Computed values

At the PBEsol level, SrLa2Se4 (Fd-3m) shows a lowest optical phonon at the zone centre (negative if imaginary) of 30.89 cm⁻¹, a mean electronic relative permittivity of 5.455, a long-wavelength refractive index (mean over directions) of 2.336 and a birefringence (extraordinary less ordinary index) of 0.000.

According to r2SCAN, ordered Sn0.4Ge0.2Si0.4 (R-3m) (-0.8% biaxial strain in the (0001) plane) has a lowest optical phonon at the zone centre (negative if imaginary) of 33.64 cm⁻¹.

At the r2SCAN+D3(BJ)-ATM level, Pd1 Rb2 S1 Se1 (Imm2) shows a lowest optical phonon at the zone centre (negative if imaginary) of 58.63 cm⁻¹, a mean electronic relative permittivity of 5.417 and a long-wavelength refractive index (mean over directions) of 2.327.

At the GAM level, NaGaH4 (F-43m) shows a lowest optical phonon at the zone centre (negative if imaginary) of -398.5 cm⁻¹, a mean electronic relative permittivity of 2.864, a long-wavelength refractive index (mean over directions) of 1.692 and a birefringence (extraordinary less ordinary index) of 0.000.

According to PBEsol, Ca3ZrPd4 (P4/mmm) has a lowest optical phonon at the zone centre (negative if imaginary) of 42.17 cm⁻¹.

According to HSE06, As1 Ca4 O1 Sb1 (I4mm) has a lowest optical phonon at the zone centre (negative if imaginary) of 89.84 cm⁻¹.

According to PBEsol, Ag2 Hg1 Se3 Si1 Te1 (Cm) has a lowest optical phonon at the zone centre (negative if imaginary) of 15.64 cm⁻¹.

At the PBEsol level, Hf1 Ir1 Ni1 Pt1 (Pmmm) shows a lowest optical phonon at the zone centre (negative if imaginary) of 120.0 cm⁻¹.

According to PBEsol, C1 Ge2 Si2 (R3m) (+2.4% biaxial strain in the (0001) plane) has a lowest optical phonon at the zone centre (negative if imaginary) of 50.45 cm⁻¹.

According to HSE06, O12 W1 Y6 (R-3) (+2.4% uniaxial strain along [0001]) has a lowest optical phonon at the zone centre (negative if imaginary) of 111.8 cm⁻¹.

At the MACE-MPA-0 (machine-learned potential) level, In1 Ni1 Ru1 Sc1 (F-43m) shows a lowest optical phonon at the zone centre (negative if imaginary) of 156.5 cm⁻¹.

According to PBEsol, half-Heusler VNiSb (at 2.5 GPa) has a lowest optical phonon at the zone centre (negative if imaginary) of 210.4 cm⁻¹.

At the PBEsol level, ordered LiBeP0.5As0.5 (P-6m2) shows a lowest optical phonon at the zone centre (negative if imaginary) of 97.68 cm⁻¹, a mean electronic relative permittivity of 11.19, a mean lattice thermal conductivity at 300 K of 3.897 W/(m K), a lattice thermal conductivity across the c axis at 300 K of 5.323 W/(m K), a lattice thermal conductivity along the c axis at 300 K of 1.046 W/(m K) and a mean lattice thermal conductivity at 300 K with a single isotope of each element of 3.916 W/(m K).

According to HSE06, N2 Pb1 Ti1 Zr1 (Cmcm) has a lowest optical phonon at the zone centre (negative if imaginary) of -28.02 cm⁻¹.

At the PBEsol level, Ca1 K1 Sb1 (P6_3/mmc) shows a lowest optical phonon at the zone centre (negative if imaginary) of 79.72 cm⁻¹.

According to LDA, 2H-tungsten(IV) selenide (+2.25% shear strain between [1-100] and [11-20]) has a lowest optical phonon at the zone centre (negative if imaginary) of 25.01 cm⁻¹.